Calculated properties

Formula, Space group, System, Method, Remark, Result
sillimanite (Al2SiO5), -, phosphorus dopant on a silicon site (P_Si), r2SCAN with HSE06 band edges, -, ZPL (h⁺ capture at q = 0) 5.36 eV; Franck–Condon shift for hole capture at charge 0 3.49 eV; average phonon energy for hole capture in charge state 0 60 meV; lower bound on the Huang–Rhys factor S for hole capture in charge state 0 57.8; classical energy barrier for hole capture by multiphonon emission at charge 0 0.25 eV; emission maximum assuming radiative hole capture by a center of charge 0 1.88 eV
rhombohedral ZnTe6O13, "R-3, No. 148", at a temperature of 300 K, r2SCAN meta-GGA, -, 3rd-order/2nd-order force ratio in percent for thermal displacements with classical statistics 14; percentage contribution of four-phonon processes to the scattering of heat-carrying phonons 16; Wigner coherence term as a percentage of total κ_L 39
monoclinic Rb2Au2UTe4, "C2/m, No. 12", -, r2SCAN+rVV10, -, density of states at the Fermi level 0.27 per eV per atom
Cu2Au2Zn, C2/m, -, r2SCAN meta-GGA, -, "unscreened free-electron (Drude) plasma energy 8.65 eV; minimum principal-axis bare plasma energy ħω_p,min 8.58 eV; −Re(ε)/Im(ε) at a wavelength of 633 nm 3.0; solar absorptance α_s (opaque) 20 %; luminous transmittance T_lum for a 10 nm thin film 48 %; spectral width of the hyperbolic regime 0.00 eV"
monoclinic C6O2F4, "P2_1/c, No. 14", -, r2SCAN+rVV10, -, elastic stiffness C11 20.8 GPa; elastic stiffness C12 10.4 GPa; elastic stiffness C13 11.5 GPa; elastic stiffness C22 25.2 GPa; elastic stiffness C23 11.3 GPa; elastic stiffness C33 22.1 GPa
orthorhombic Fe13Co3, "Amm2, No. 38", -, r2SCAN meta-GGA, -, density of states at the Fermi level 0.45 per eV per atom
monoclinic MgSn24S53, "Cm, No. 8", -, r2SCAN+rVV10, -, theoretical density 4.03 g cm⁻³; energy relative to the most stable decomposition products 38 meV/atom; energy of cohesion 3.67 eV atom⁻¹
monoclinic C5H4Cl2Cu3N3, "P2_1/m, No. 11", -, r2SCAN + SOC, "The undoped crystal's own electrons and holes change the coefficient by 10 μV/K or more up to 10¹⁸ per cm³ at 600 K and up to 10²⁰ at 900 K, and the second set's often at heavier doping and lower temperature too. Those values, of which some even have their sign reversed, hang on the gap, and on giving electrons and holes the same relaxation time. r2SCAN usually makes a gap too narrow. HSE06 gives these bands a gap of 2.11 eV; The holes are so heavy that they may hop rather than move in bands, which the calculation assumes", "electrical conductivity per relaxation time σ/τ of the undoped material in its most conductive direction at 600 K 0.0030 ×10¹⁸ per Ω m s; electrical conductivity per relaxation time σ/τ of the undoped material in its most conductive direction at 900 K 0.074 ×10¹⁸ per Ω m s; electrical conductivity divided by relaxation time (undoped, second-best conducting axis, 600 K) 0.0016 ×10¹⁸ per Ω m s; electrical conductivity divided by relaxation time (undoped, second-best conducting axis, 900 K) 0.035 ×10¹⁸ per Ω m s"
NiCuAl, Amm2, -, AM05, -, cell volume per atom 13.7 Å3/atom
monoclinic HfAl2F8, "C2/m, No. 12", +1% isotropic strain within the (010) plane, G0W0+BSE, -, binding energy of the lowest Q = 0 exciton 1.541 eV; E_opt (first bright exciton) 5.136 eV; real part of the complex refractive index at 589 nm with excitonic effects 1.554
tetragonal Ta5Pd2, "I4/mmm, No. 139", "tin dopant on a tantalum site (Sn_Ta) (next to 5 Pd and 9 Ta), 1 out of 25", optPBE-vdW, -, electronic density of states near the Fermi level (within about 0.4 eV) 0.876 states/eV per atom
Li5AlO4, Pbca, "Ho on Li's site, site 8c at 0.17 0.62 0.61", r2SCAN with HSE06 band edges, further charges may be stable, ZPL (h⁺ capture at q = +1) 5.03 eV; Franck–Condon shift for hole capture at charge +1 1.66 eV; average phonon energy for hole capture in charge state +1 68 meV; lower bound on the Huang–Rhys factor S for hole capture in charge state +1 24.5; emission maximum assuming radiative hole capture by a center of charge +1 3.37 eV